Calculated properties

compound; symmetry; case; theory; remark; result
cubic zirconium(IV) nitride; -; holes; r2SCAN + spin-orbit coupling; The undoped crystal's own electrons and holes change the coefficient by 10 μV/K or more up to 10¹⁸ per cm³ at 900 K, and the second set's often at heavier doping and lower temperature too. Those values hang on the gap, and on giving electrons and holes the same relaxation time. r2SCAN usually makes a gap too narrow. HSE06 gives these bands a gap of 1.53 eV; "S at carrier concentration 1e+18 cm⁻³ and T = 600 K 643 uV/K; S at carrier concentration 1e+19 cm⁻³ and T = 600 K 446 uV/K; S at carrier concentration 1e+20 cm⁻³ and T = 600 K 256 uV/K; S at carrier concentration 1e+21 cm⁻³ and T = 600 K 99 uV/K"
Na2PdH4; I4/mmm; free carriers (electrons); r2SCAN + spin-orbit coupling; -; "S at carrier concentration 1e+18 cm⁻³ and T = 600 K -558 uV/K; S at carrier concentration 1e+19 cm⁻³ and T = 600 K -362 uV/K; S at carrier concentration 1e+20 cm⁻³ and T = 600 K -182 uV/K; S at carrier concentration 1e+21 cm⁻³ and T = 600 K -61 uV/K"
GeSe2; Fdd2; electrons; HSE06 + spin-orbit coupling; -; "S at carrier concentration 1e+18 cm⁻³ and T = 600 K -654 uV/K; S at carrier concentration 1e+19 cm⁻³ and T = 600 K -456 uV/K; S at carrier concentration 1e+20 cm⁻³ and T = 600 K -257 uV/K; S at carrier concentration 1e+21 cm⁻³ and T = 600 K -73 uV/K"
Al5P3S3; Pmm2; holes; HSE06 + spin-orbit coupling; -; "S at carrier concentration 1e+18 cm⁻³ and T = 600 K 685 uV/K; S at carrier concentration 1e+19 cm⁻³ and T = 600 K 487 uV/K; S at carrier concentration 1e+20 cm⁻³ and T = 600 K 288 uV/K; S at carrier concentration 1e+21 cm⁻³ and T = 600 K 89 uV/K"
Bi4Te3Se3; R3m; electrons; HSE06 + spin-orbit coupling; -; "S at carrier concentration 1e+19 cm⁻³ and T = 600 K -127 uV/K; S at carrier concentration 1e+20 cm⁻³ and T = 600 K -88 uV/K"
YTaO4 (yttrium tantalate); P2_1/c; free carriers (electrons); HSE06 + spin-orbit coupling; -; "S at carrier concentration 1e+18 cm⁻³ and T = 600 K -760 uV/K; S at carrier concentration 1e+19 cm⁻³ and T = 600 K -561 uV/K; S at carrier concentration 1e+20 cm⁻³ and T = 600 K -363 uV/K; S at carrier concentration 1e+21 cm⁻³ and T = 600 K -170 uV/K"
Cs2Zn3S4; Ibam; electrons; r2SCAN + spin-orbit coupling; -; "S at carrier concentration 1e+18 cm⁻³ and T = 600 K -530 uV/K; S at carrier concentration 1e+19 cm⁻³ and T = 600 K -334 uV/K; S at carrier concentration 1e+20 cm⁻³ and T = 600 K -161 uV/K; S at carrier concentration 1e+21 cm⁻³ and T = 600 K -59 uV/K"
BaGa2O3S; Imm2; electrons; HSE06 + spin-orbit coupling; -; "S at carrier concentration 1e+18 cm⁻³ and T = 600 K -450 uV/K; S at carrier concentration 1e+19 cm⁻³ and T = 600 K -256 uV/K; S at carrier concentration 1e+20 cm⁻³ and T = 600 K -96 uV/K"